DFT results

SrYGa$_{3}$O$_{7}$ (#35) by DFT-r2SCAN -> unit cell volume 659.0 Å³, number of atoms in the cell 48
Ga$_{4}$Al$_{2}$P$_{3}$As$_{3}$ (#6) by DFT-PBEsol -> unit cell volume 257.5 Å³, number of formula units Z 1
IrS2 (P42/mnm) by DFT (LDA) -> unit-cell volume (6 atoms) 102.7 Å³, volume per atom 17.12 Å³
A15 V$_{3}$Pd by vdW-DF-C09 -> cell volume V (8 atoms) 107.7 Å³
Sc$_{7}$GaN$_{8}$ (#187) by PET-OMAD-S (machine-learned potential) -> volume of the unit cell 206.2 Å³, number of formula units Z 1
Mg2Hg2S3Te (Pmmm) by PET-OMat-S (machine-learned potential) -> unit cell volume 177.7 Å³, number of atoms in the cell 8
orthorhombic PtSi (Pnma) by CHGNet 0.3.0 (machine-learned potential) -> volume of the unit cell (Z = 4) 124.4 Å³, volume per atom 15.55 Å³
ordered Na$_{0.5}$K$_{0.5}$Se$_{0.5}$S$_{0.5}$ (#156) by DFT-HSE06 -> unit cell volume (4 atoms) 117.2 Å³
Cu$_{3}$ZnAl$_{2}$ (#71) by DFT-PBEsol -> unit cell volume 305.2 Å³, number of atoms in the cell 24
WAu$_{2}$Ni$_{2}$ (#12) by DFT-PBEsol -> cell volume V 139.7 Å³, number of atoms in the cell 10
GaNbC$_{2}$ (#186) by DFT-PBEsol -> volume of the unit cell 107.5 Å³, number of atoms in the cell 8, volume per atom 13.44 Å³
TlAu$_{2}$CrF$_{6}$ (#225) by PBE+U -> cell volume V (Z = 4) 684.8 Å³, volume per atom 17.12 Å³
Zr$_{3}$TaFe$_{8}$ (#160) by DFT-PBE -> cell volume V (hexagonal axes, Z = 3) 508.0 Å³, volume per atom 14.11 Å³
K2Se3 (Cmc21) by r2SCAN+rVV10 -> unit cell volume 597.0 Å³, number of formula units Z 4, volume per atom 29.85 Å³
KHg5Br11 (C2/m) by r2SCAN+D3 -> volume of the conventional unit cell 1082 Å³, number of atoms in the cell 34
LaY$_{3}$O$_{4}$Br$_{2}$I$_{2}$ (#107) by DFT (LDA) -> unit cell volume (24 atoms) 506.8 Å³, volume per atom 21.12 Å³